Cd5SeS4 [Cmc2_1] by r²SCAN+rVV10 => volume of the conventional unit cell 1027 Å³, number of formula units Z 4
AcCuSi [P63/mmc] by PBEsol => unit cell volume 134.8 Å³, number of formula units Z 2
Pr2Mn3CoSi4 [P-4m2] by r2SCAN => cell volume V (10 atoms) 174.1 Å³
CuZn2Ge [P6_3/mmc] by SevenNet-l3i5 (machine-learned potential) => unit-cell volume 123.5 Å³, number of formula units Z 2
AgIn [Imma] by PBEsol => unit cell volume 322.9 Å³, number of atoms in the cell 16
BaSrGeO4 [Pnma] by r2SCAN => unit cell volume 440.2 Å³, number of atoms in the cell 28, volume per atom 15.72 Å³
Cd(HCO2)2 [Pnnm] by r2SCAN => unit cell volume 207.0 Å³, number of formula units Z 2
uranium oxide telluride [P4/nmm] by HSE06 => volume of the unit cell (6 atoms) 120.2 Å³
In2Ga2N3As [R3m] by MS0 => volume of the conventional unit cell (hexagonal axes, 24 atoms) 387.7 Å³
ZnSiS3 [R-3] by HSE06 => cell volume (hexagonal axes) 573.6 Å³, number of formula units Z 6
Ca4Ni2RuC5 [C2/m] by r2SCAN => unit cell volume 385.4 Å³, number of formula units Z 2, volume per atom 16.06 Å³
EuCd2P2 [P-3m1] by HSE06+D3 => unit cell volume 110.9 Å³, number of formula units Z 1
CaMg2MnH8 [P-3m1] by r2SCAN => unit cell volume (12 atoms) 109.1 Å³
Tc5Ge3 [I4/mcm] by r2SCAN => unit cell volume 453.1 Å³, number of formula units Z 4
Cd2ZnS3 [P3m1] by PBE => cell volume (Z = 1) 143.5 Å³
Ni4B3 [Pnma] by PBE0 => unit cell volume (Z = 4) 227.6 Å³